DFT results

formula & space group & method & result \\
\hline
SrMnWO6 & P312 & DFT (PBEsol) & volume of the conventional unit cell 118.9 Å³; number of formula units Z 1 \\
CoNi$_3$ & No. 139 & optB86b-vdW & cell volume V (Z = 2) 84.73 Å³; volume per atom 10.59 Å³ \\
KSrBi & P4/nmm & MACE-MPA-0 (machine-learned potential) & unit cell volume (Z = 2) 269.1 Å³; volume per atom 44.85 Å³ \\
PdNi$_2$Sn & No. 123 & PET-OMat-S (machine-learned potential) & cell volume V 56.66 Å³; number of atoms in the cell 4; volume per atom 14.16 Å³ \\
K$_3$SiTe$_3$ & No. 12 & DFT (r2SCAN) & cell volume V 1058 Å³; number of formula units Z 4 \\
LiGaSSe & No. 24 & DFT-LDA & cell volume (16 atoms) 332.0 Å³ \\
Ca2ZnN2 & I4/mmm & vdW-DF-C09 & conventional cell volume 156.5 Å³; number of atoms in the cell 10 \\
Pt2AuSn4 & R-3m & DFT (r2SCAN) & conventional cell volume (hexagonal axes) 464.1 Å³; number of atoms in the cell 21; volume per atom 22.10 Å³ \\
Ba2CaTi3O9 & Pmm2 & DFT-LDA & volume of the conventional unit cell (15 atoms) 178.8 Å³ \\
sodium tetrafluoroaurate (NaAuF$_4$) & No. 127 & DFT (PBEsol) & unit cell volume (12 atoms) 171.7 Å³; volume per atom 14.31 Å³ \\
Sr$_3$ZnGe$_3$Si$_2$ & No. 189 & DFT (r2SCAN) & conventional cell volume 218.4 Å³; number of formula units Z 1 \\
Pd$_3$Au & No. 166 & EAM (force field) & volume of the conventional unit cell (hexagonal axes) 183.3 Å³; number of atoms in the cell 12 \\
KSnOF$_3$ & No. 62 & hybrid DFT (HSE06) & cell volume (Z = 8) 788.6 Å³ \\
CuInSn & Cm & DFT-LDA & volume of the unit cell (18 atoms) 366.7 Å³ \\
hydrogen silsesquioxane (H$_2$Si$_2$O$_3$) & No. 160 & r2SCAN+D4 & unit cell volume (hexagonal axes, 21 atoms) 314.8 Å³ \\
CaCuO$_2$ & No. 11 & SevenNet-0 (machine-learned potential) & unit-cell volume (8 atoms) 103.9 Å³ \\